Cs3CrSe3 [P6_3/mcm, hexagonal] / PBE / density 3.96 g/cm³ / energy above competing phases 57 meV/atom / cohesive energy 2.87 eV/atom
PbCO3 [R-3c] / r2SCAN / density 5.97 g/cm³ / energy above competing phases 34 meV/atom / cohesive energy 5.25 eV/atom; vs measured: PbCO3 (Pnma): cohesive energy = 2358.3 kJ/mol, or 4.8884 eV per atom (298 K); PbCO3 (cerussite, Pnma): density = 6.6 g/cm³ (298 K)
GaZrS2 [P6_3/mmc, hexagonal] / r2SCAN / density 4.57 g/cm³ / energy above competing phases 218 meV/atom / cohesive energy 4.75 eV/atom / states at Fermi level 0.40 per eV per atom
BaMnCuP2 [Cmme, orthorhombic] / r2SCAN / density 5.28 g/cm³ / cohesive energy 4.03 eV/atom / states at Fermi level 0.477 per eV per atom
MgMn5As4 [Aea2] / r2SCAN / density 4.62 g/cm³ / cohesive energy 3.42 eV/atom
Ca2PtSi [Cmcm, orthorhombic] / PBE / density 5.67 g/cm³ / energy above competing phases 53 meV/atom / cohesive energy 4.24 eV/atom / states at Fermi level 0.25 per eV per atom
BaIr2P2 [I4/mmm] / LDA / density 10.19 g/cm³ / states at Fermi level 0.53 per eV per atom
ThPa3 [Pm-3m, cubic] / PBE / density 14.38 g/cm³ / cohesive energy 6.72 eV/atom / states at Fermi level 1.84 per eV per atom
LaIr2P [P6_222, hexagonal] / r2SCAN / density 12.23 g/cm³ / energy above competing phases -58 meV/atom / cohesive energy 6.49 eV/atom / states at Fermi level 0.25 per eV per atom
pyrochlore thallium metaniobate / r2SCAN+rVV10 / density 7.63 g/cm³ / energy above competing phases 6 meV/atom / cohesive energy 5.89 eV/atom
ScAl2 [P6/mmm] / r2SCAN / density 3.01 g/cm³ / energy above competing phases 33 meV/atom / cohesive energy 4.23 eV/atom / states at Fermi level 0.35 per eV per atom; vs measured: ScAl2 (Fd-3m): density = 3.017 g/cm³ (X-ray density)
AuAsF8 [P-1, triclinic] / r2SCAN+D4 / density 5.00 g/cm³
silver orthoarsenate [P-43n, cubic] / r2SCAN / density 6.64 g/cm³ / energy above competing phases 9 meV/atom / cohesive energy 3.60 eV/atom; vs measured: density = 6.657 g/cm³ (298 K)
LiNbSiO5 [Cc, monoclinic] / r2SCAN / density 3.59 g/cm³ / cohesive energy 6.23 eV/atom
lead(II) squarate [C2/m, monoclinic] / r2SCAN+rVV10 / density 4.29 g/cm³ / energy above competing phases 511 meV/atom / cohesive energy 5.61 eV/atom
LuCrB4 [Cmmm, orthorhombic] / r2SCAN / density 7.94 g/cm³ / energy above competing phases 6 meV/atom / cohesive energy 6.16 eV/atom / states at Fermi level 0.03 per eV per atom
MnCo [Pm-3m, cubic] / PBE / density 8.14 g/cm³ / cohesive energy 4.47 eV/atom / states at Fermi level 0.82 per eV per atom
Fe3Ir4Si [P-3m1, trigonal] / r2SCAN / density 15.01 g/cm³ / cohesive energy 6.14 eV/atom / states at Fermi level 0.544 per eV per atom
bcc calcium metal / r2SCAN / density 1.54 g/cm³ / energy above competing phases 16 meV/atom; vs measured: density = 1.52 g/cm³ (bcc, 753 K)
BaCa2MgSi2O8 [P-3] / r2SCAN / density 4.08 g/cm³ / energy above competing phases -11 meV/atom / cohesive energy 6.12 eV/atom
ZrBeBi [Cmcm, orthorhombic] / r2SCAN / density 7.80 g/cm³ / energy above competing phases 39 meV/atom / cohesive energy 4.26 eV/atom / states at Fermi level 0.36 per eV per atom
NaTiSe2 [R-3m, rhombohedral] / r2SCAN / density 4.48 g/cm³ / energy above competing phases -35 meV/atom / cohesive energy 4.10 eV/atom / states at Fermi level 0.29 per eV per atom
ordered In0.5Al0.5F2 [P4/mmm, tetragonal] / r2SCAN+rVV10 / density 4.39 g/cm³ / energy above competing phases 49 meV/atom / cohesive energy 4.84 eV/atom
Cu2MnO3 [Ama2, orthorhombic] / r2SCAN / density 5.72 g/cm³ / cohesive energy 4.38 eV/atom